Calculated properties

Rb7K2Pt2C4I5 (P21/m, no. 11) / r²SCAN+rVV10 / total spin moment per formula unit 0.00 μB
MgSi2P2Cl2 (R3m, no. 160) / r²SCAN+rVV10 / total magnetic moment per formula unit 0.00 μB
V9S8 (P1, no. 1) / r2SCAN / total magnetic moment 0.00 μB per formula unit
FeNi2 (P-3m1, no. 164) / LDA / total spin moment per formula unit 3.66 μB
Co3Cu4Ga (P3m1, no. 156) / revPBE (remark: another spin order may be lower) / net moment per formula unit 4.71 μB
CaGa2P2 (P63/mmc) / r2SCAN / total spin moment per formula unit 0.00 μB
Cu2GaBO4 (I-4, no. 82) / r2SCAN / net magnetisation per formula unit 0.00 μ_B
MnTe (F-43m, no. 216) / r²SCAN+rVV10 / magnetic moment 0.00 μB per formula unit
Ir2BeSi (P4/mmm, no. 123) / r2SCAN / magnetic moment 0.00 μB/formula unit
NpRh2Ge2 (I4/mmm, no. 139) / LDA (VWN) / total magnetic moment 4.08 μB per formula unit
Rh2B (Pnma, no. 62) / r2SCAN / net magnetic moment 0.00 μB/formula unit
Ca2RuAlO6 (Fm-3m, no. 225) / PBEsol (remark: not the ground state) / total magnetic moment 2.05 μB per formula unit
beta-NaFeO2-type LiInSe2 / HSE06 / net magnetic moment 0.00 μB per formula unit
SrAu4Tl (F-43m, no. 216) / r2SCAN / magnetic moment 0.00 μB per formula unit
NiGe2F6 (C2/m, no. 12) / MS1 (remark: another spin order may be lower) / total magnetic moment 2.00 μB per formula unit
V3ReOs2Be2 (C2, no. 5) / PBE / net magnetic moment 0.00 μB per formula unit
Cr2TaMoC4 (P2/m) / PBEsol (remark: another spin order may be lower) / total magnetic moment 2.93 μB per formula unit
LiSrAsS4 (I-4, no. 82) / r²SCAN+rVV10 / net magnetic moment 0.00 μB/formula unit
CdSnP8O22 (P-1, no. 2) / r2SCAN / total spin moment 0.00 μB/formula unit
GdSi (Pnma, no. 62) / r²SCAN+D4 (remark: in its own antiferromagnetic order) / magnetic moment 0.00 μB per formula unit
MnPdPt2 (P4/mmm, no. 123) / r²SCAN+rVV10 / total magnetic moment 4.73 μB/formula unit
K2ZnTiSe4 (I-4, no. 82) / r²SCAN+rVV10 / total spin moment 0.00 μB/formula unit
Fe7Ga (I4/mmm, no. 139) / AM05 / magnetic moment 16.47 μB per formula unit
Sc7IrMo8O32 (C2/m, no. 12) / r2SCAN / total spin moment per formula unit 0.00 μB